Calculated properties

* SbTeSe in C2/m: PET-OMAD-S (machine-learned potential) shear modulus (Hill average) 12.77 GPa, Young's modulus (Hill average) 33.50 GPa, Poisson's ratio (Hill average) 0.312, longitudinal speed of sound in a polycrystal 2.698 km/s, transverse speed of sound in a polycrystal 1.410 km/s, elastic Debye temperature 154.1 K
* Sr2Ca2BiSbO in I4mm: r²SCAN+rVV10 and r²SCAN strongest infrared line 288 cm-1, strongest infrared line's intensity 1745 km/mol, total infrared intensity 3321 km/mol, highest polar longitudinal frequency 338 cm-1
* LaY3S6 in P21/m: DFT (r2SCAN) elastic constant (C46) -0.9 GPa
* Zr3GaC in Cmcm: DFT (r2SCAN) electron phonon coupling lambda 0.44, three lowest branches share of lambda 25 %, superconducting temperature 0.68 K, superconducting temperature anisotropic 0.76 K, superconducting temperature by McMillan's formula 0.77 K, superconducting temperature by Allen and Dynes formula 0.79 K
* Ag2ZnF5 in Cc: DFT (r2SCAN) spontaneous polarisation 20.2 μC/cm², switching barrier upper bound 14.8 meV/atom, ideal switching field upper bound 16.0 MV/cm, non-polar reference's energy above the crystal 14.8 meV/atom
* TbNiC2 in Amm2: DFT (r2SCAN) resistivity times mean free path along worst axis 54.6 ×10⁻¹⁶ Ω m²
* moganite (SiO2) in C2/c, +4.5% shear strain between [010] and [001]: DFT (PBEsol) calculated band gap 5.67 eV; vs experiment: unstrained SiO2 (quartz, P3121): band gap = 9.0 eV (approximate)
* Hg2Cd2ZnTe5 in I-4m2: r²SCAN+rVV10 density 6.63 g/cm³, energy above competing phases 11 meV/atom, cohesive energy 2.20 eV/atom
* KBiMo2O8 in P-3m1: DFT (r2SCAN) electron density of states mass 4.0 m_e, effective density of conduction states at 300 K 2e+20 per cm³, distance to the next conduction band 0.00 eV, hole mass 3.0 m_e, hole density of states mass 4.9 m_e, effective density of valence states at 300 K 2.7e+20 per cm³
* C15H10CdO6 in P2/c, nitrogen on the oxygen site, Wyckoff site 4g, x = 0.07, y = 0.16, z = 0.97: r²SCAN+rVV10 with HSE06 band edges unpaired electrons (charge 0) 1, unpaired electrons (charge -1) 0.00
* Ca2LaCu4Ga2 in C2/m: DFT (r2SCAN) electrons per atom (filled shells, La 5d) 2.2, band centre from the Fermi level (filled shells, La 5d) -2.08 eV, electrons per atom (filled shells, La 4f) 0.2, band centre from the Fermi level (filled shells, La 4f) -1.82 eV, electrons per atom (filled shells, Cu 3d) 9.7, band centre from the Fermi level (filled shells, Cu 3d) -3.25 eV
* InTi4S8 in F-43m: DFT (r2SCAN) band centre from the Fermi level (filled shells, S 3p) -3.67 eV
* CoFeAlSe4 in P4122: DFT (r2SCAN) distance to the next valence band of its spin 0.00 eV
* KTb2CuS4 in Cmcm: DFT (r2SCAN) mean Bader basin volume (K) 20.0 Å³, mean Bader basin volume (Tb) 16.1 Å³, mean Bader basin volume (Cu) 13.5 Å³, mean Bader basin volume (S) 29.4 Å³
* Rb2Bi2USe6 in C2/m: r²SCAN+rVV10 distance to the next valence band of its spin 0.00 eV
* NbO (niobium(II) oxide) in Pm-3m, cerium on the niobium site, substitution level 1/12: hybrid DFT (HSE06) density of states within about 0.4 eV of the Fermi level 0.279 states/eV per atom
* Ti4C2O in C2/m: MACE-MPA-0 (machine-learned potential) volume 11.5 Å³/atom
* HoNiGe2 in Cmcm: HSEsol density of states within about 0.2 eV of the Fermi level 0.310 states/eV per atom, spin polarisation near the Fermi level 0.96 %, largest spin moment on one atom 4.044 μB
* NbRuSi in P-6m2, +1% biaxial strain parallel to (10-10): hybrid DFT (HSE06) density of states within about 0.2 eV of the Fermi level 0.384 states/eV per atom, mean Fermi velocity 7.031 10⁵ m/s, energy relative to the unstrained cell 3.402 meV/atom, mean in-plane stress, positive in tension 3.675 GPa
* Ca2Mg3Cu in P63/mmc: DFT (r2SCAN) states at the Fermi level per eV per atom of its element (Ca 3d) 0.79, states at the Fermi level per eV per atom of its element (Cu 3d) 0.055
* La2Pd4CuSn3 in P-4m2: DFT (r2SCAN) interband ε2 (3 eV) 7.2, interband ε2 (5 eV) 6.2
* Co2SnGe2 in P-3m1: HSEsol calculated band gap 0.00 eV
* CrAu5 in Cmmm, -2.25% biaxial strain in (001), no Poisson relaxation: PBEsol+DMFT largest lasting moment of a d shell in the paramagnet 4.405 μB, largest instantaneous moment of a d shell 4.478 μB
* ordered InAs0.25Sb0.75 in Pmm2: DFT (PBEsol) energy relative to the I-42m order 1.884 meV/atom